Computed values

## Ti6Ga2As (space group P-62m)
r2SCAN results
a-axis length: 7.014 Å
c-axis lattice parameter: 3.447 Å
volumetric mass density: 5.671 g/cm3
mean distance to the closest neighbouring atom: 2.624 Å

## chalcopyrite magnesium silicon diphosphide, Na-on-Mg substitution, 1/16 substitution
r2SCAN results
a-axis length: 5.764 Å
c-axis lattice parameter: 10.08 Å
average distance from the dopant site to its 4 nearest neighbors: 2.682 Å
atomic volume change ΔΩ/Ω0: 0.401 %